- Ca2InAlF8 (P2/m): DFT-r2SCAN energy above the convex hull 118 meV per atom, cohesive energy (E_coh) 5.04 eV atom⁻¹, mass per unit volume 3.48 g/cm3
- YCoF5 (C2/c): r²SCAN+U energy above the convex hull 67 meV per atom, mass per unit volume 3.93 g/cm3
- Mo3Se2S4 (P-6m2): r²SCAN+rVV10 energy above the convex hull 20 meV per atom, cohesive energy (E_coh) 4.86 eV atom⁻¹, mass per unit volume 5.44 g/cm3
- CsRbI2 (P4/mmm): r²SCAN+rVV10 energy above the convex hull 3 meV per atom, cohesive energy (E_coh) 2.88 eV atom⁻¹, mass per unit volume 4.44 g/cm3, heat of formation with spin-orbit effects included -1.740 eV atom⁻¹
- C11H12O6 (P-1): r²SCAN+rVV10 energy above the convex hull 210 meV per atom, cohesive energy (E_coh) 4.93 eV atom⁻¹, mass per unit volume 1.58 g/cm3
- RaFe2F7 (P-1): r²SCAN+U energy above the convex hull 4 meV per atom, mass per unit volume 5.59 g/cm3, heat of formation with spin-orbit effects included -3.089 eV atom⁻¹
- BaGaAlSe4 (P4/nbm): r²SCAN+rVV10 energy above the convex hull 6 meV per atom, cohesive energy (E_coh) 4.22 eV atom⁻¹, mass per unit volume 4.56 g/cm3
- In2TiBr2Cl4 (C2/m): r²SCAN+U+rVV10 energy above the convex hull 64 meV per atom, mass per unit volume 3.98 g/cm3
- LiSrPuSe3 (P21/m): r²SCAN+rVV10 energy above the convex hull 49 meV per atom, cohesive energy (E_coh) 4.47 eV atom⁻¹, mass per unit volume 5.97 g/cm3, heat of formation with spin-orbit effects included -1.895 eV atom⁻¹
- PbZnUO5 (C2/c): DFT-r2SCAN energy above the convex hull 47 meV per atom, cohesive energy (E_coh) 5.36 eV atom⁻¹, mass per unit volume 7.81 g/cm3, heat of formation with spin-orbit effects included -2.354 eV atom⁻¹
- Na2TcF6 (P-3m1): DFT-r2SCAN energy above the convex hull 85 meV per atom, cohesive energy (E_coh) 4.23 eV atom⁻¹, mass per unit volume 3.71 g/cm3
- LiTl2Cr3F12 (C2): r²SCAN+U energy above the convex hull 13 meV per atom, mass per unit volume 4.97 g/cm3, heat of formation with spin-orbit effects included -2.817 eV atom⁻¹
- CsBa2NpO5 (Immm): r²SCAN+U energy above the convex hull 0.0 meV per atom, mass per unit volume 6.62 g/cm3
- CsAuP2S7 (C2/c): r²SCAN+rVV10 energy above the convex hull 0.0 meV per atom, cohesive energy (E_coh) 3.52 eV atom⁻¹, mass per unit volume 3.56 g/cm3, heat of formation with spin-orbit effects included -0.506 eV atom⁻¹
- YInGa2S6 (C2/c): DFT-r2SCAN energy above the convex hull 51 meV per atom, cohesive energy (E_coh) 4.15 eV atom⁻¹, mass per unit volume 3.90 g/cm3
- dirubidium acetylide (Pnma): DFT-r2SCAN energy above the convex hull 217 meV per atom, cohesive energy (E_coh) 4.00 eV atom⁻¹, mass per unit volume 2.98 g/cm3
- Co8O2(AsO6)(AsO4)2 (C2/m): r²SCAN+U energy above the convex hull 48 meV per atom, mass per unit volume 5.41 g/cm3; vs observed: Co8O2(AsO6)(AsO4)2 (cobalt aerugite, R-3m): density = 5.32 g/cm³ (single crystal, X-ray density)
- Bi4GeS7 (Cm): r²SCAN+rVV10 energy above the convex hull 49 meV per atom, cohesive energy (E_coh) 3.36 eV atom⁻¹, mass per unit volume 6.36 g/cm3, heat of formation with spin-orbit effects included -0.273 eV atom⁻¹
- CsCrP2O7 (P21/c): r²SCAN+U energy above the convex hull 0.0 meV per atom, mass per unit volume 3.88 g/cm3
- KAg2SbBr6 (R3): r²SCAN+rVV10 energy above the convex hull 41 meV per atom, cohesive energy (E_coh) 2.71 eV atom⁻¹, mass per unit volume 4.61 g/cm3, heat of formation with spin-orbit effects included -0.804 eV atom⁻¹
- Cs2Rb2KCuSb2 (R-3m): r²SCAN+rVV10 energy above the convex hull 33 meV per atom, cohesive energy (E_coh) 2.21 eV atom⁻¹, mass per unit volume 4.08 g/cm3, heat of formation with spin-orbit effects included -0.478 eV atom⁻¹
- NiTcI6 (P-31m): r²SCAN+U+rVV10 energy above the convex hull 21 meV per atom, mass per unit volume 5.46 g/cm3, heat of formation with spin-orbit effects included -0.208 eV atom⁻¹
- Hf2ON2 (P1): DFT-r2SCAN energy above the convex hull 71 meV per atom, cohesive energy (E_coh) 7.43 eV atom⁻¹, mass per unit volume 10.63 g/cm3, heat of formation with spin-orbit effects included -2.395 eV atom⁻¹
- CsN2F (C2/m): r²SCAN+rVV10 energy above the convex hull 76 meV per atom, cohesive energy (E_coh) 4.22 eV atom⁻¹, mass per unit volume 3.14 g/cm3
- NaBS4O14 (P21/c): DFT-r2SCAN energy above the convex hull 0.0 meV per atom, cohesive energy (E_coh) 4.46 eV atom⁻¹, mass per unit volume 2.25 g/cm3
- PbBiVO5 (C2/m): DFT-r2SCAN energy above the convex hull 9 meV per atom, cohesive energy (E_coh) 4.93 eV atom⁻¹, mass per unit volume 7.46 g/cm3, heat of formation with spin-orbit effects included -1.836 eV atom⁻¹
- C14H13O5P (P-1): r²SCAN+rVV10 energy above the convex hull 148 meV per atom, cohesive energy (E_coh) 5.16 eV atom⁻¹, mass per unit volume 1.54 g/cm3
- PaOS (P4/nmm): DFT-r2SCAN energy above the convex hull 0.0 meV per atom, cohesive energy (E_coh) 7.02 eV atom⁻¹, mass per unit volume 9.35 g/cm3, heat of formation with spin-orbit effects included -2.974 eV atom⁻¹; vs observed: density = 9.44 g/cm³ (X-ray)
- La3TcO6(BO3) (P63): DFT-r2SCAN energy above the convex hull 0.0 meV per atom, cohesive energy (E_coh) 6.61 eV atom⁻¹, mass per unit volume 6.05 g/cm3
- Na3IrH6 (Pnma): DFT-r2SCAN energy above the convex hull 0.0 meV per atom, cohesive energy (E_coh) 2.90 eV atom⁻¹, mass per unit volume 3.85 g/cm3, heat of formation with spin-orbit effects included -0.466 eV atom⁻¹
- Rb2Ag2PuTe4 (C2/m): r²SCAN+rVV10 energy above the convex hull 0.0 meV per atom, cohesive energy (E_coh) 3.36 eV atom⁻¹, mass per unit volume 6.38 g/cm3, heat of formation with spin-orbit effects included -0.944 eV atom⁻¹
- RbBiCr4O14 (P21/c): DFT-r2SCAN energy above the convex hull 1 meV per atom, cohesive energy (E_coh) 4.63 eV atom⁻¹, mass per unit volume 3.84 g/cm3, heat of formation with spin-orbit effects included -1.758 eV atom⁻¹